We ran r2SCAN+rVV10 on CoBTe3 (space group P-3) and found that its cell volume is 1381 Å³ and its number of atoms in the cell is 60.
When NaLiMgSe2 (space group I-4m2) is calculated with MACE-MPA-0+D3(BJ) (machine-learned potential), the cell volume is 224.6 Å³ and the number of atoms in the cell is 10.